With r2SCAN and r2SCAN+rVV10, we obtain for Na3Sr3GaP4 (space group P63mc) (remark: signs depend on the cell's orientation) an ions' part of the Pockels coefficient (r33) of -0.85 pm/V, an ions' part of the Pockels coefficient (r13) of 0.69 pm/V and an ions' part of the Pockels coefficient (r51) of 0.54 pm/V.
Calculations on AgGaS$_2$ (silver thiogallate) (space group Pna2$_1$) with DFT-r2SCAN (remark: signs depend on the cell's orientation) yield an ions' part of the Pockels coefficient (r33) of 1.29 pm/V, an ions' part of the Pockels coefficient (r13) of -0.90 pm/V, an ions' part of the Pockels coefficient (r23) of -0.91 pm/V, an ions' part of the Pockels coefficient (r51) of -0.80 pm/V and an ions' part of the Pockels coefficient (r42) of -0.71 pm/V.
Calculations on MgZnTe$_2$ (space group Pmn2$_1$) with r2SCAN and r2SCAN+rVV10 (remark: signs depend on the cell's orientation) yield an ions' part of the Pockels coefficient (r33) of -0.15 pm/V, an ions' part of the Pockels coefficient (r13) of -0.18 pm/V, an ions' part of the Pockels coefficient (r51) of -0.12 pm/V, an ions' part of the Pockels coefficient (r23) of -0.10 pm/V and an ions' part of the Pockels coefficient (r42) of -0.07 pm/V.
With r2SCAN and r2SCAN+rVV10, we obtain for Tl$_3$NbSe$_4$ (space group I-43m) (remark: signs depend on the cell's orientation) an ions' part of the Pockels coefficient (r41) of 0.04 pm/V.
With DFT-r2SCAN, we obtain for HgZnS$_2$ (space group Cm) (remark: signs depend on the cell's orientation) an ions' part of the Pockels coefficient (r42) of 6.34 pm/V, an ions' part of the Pockels coefficient (r11) of -4.55 pm/V, an ions' part of the Pockels coefficient (r23) of 2.02 pm/V, an ions' part of the Pockels coefficient (r62) of 2.85 pm/V, an ions' part of the Pockels coefficient (r31) of 2.30 pm/V and an ions' part of the Pockels coefficient (r21) of 1.84 pm/V.
With r2SCAN and r2SCAN+rVV10, we obtain for BaAu$_2$SiSe$_3$S (space group P1) (remark: signs depend on the cell's orientation) an ions' part of the Pockels coefficient (r21) of -5.72 pm/V, an ions' part of the Pockels coefficient (r31) of 4.84 pm/V, an ions' part of the Pockels coefficient (r62) of -0.60 pm/V, an ions' part of the Pockels coefficient (r53) of 0.28 pm/V, an ions' part of the Pockels coefficient (r12) of -0.41 pm/V and an ions' part of the Pockels coefficient (r22) of -0.77 pm/V.
Calculations on SrPdWO$_6$ (space group P312) with DFT-r2SCAN (remark: signs depend on the cell's orientation) yield an ions' part of the Pockels coefficient (r22) of 1.50 pm/V and an ions' part of the Pockels coefficient (r41) of -0.33 pm/V.
Calculations on CdBeS2 (space group I-42d) with DFT-r2SCAN (remark: signs depend on the cell's orientation) yield an ions' part of the Pockels coefficient (r63) of -0.92 pm/V and an ions' part of the Pockels coefficient (r41) of -0.15 pm/V.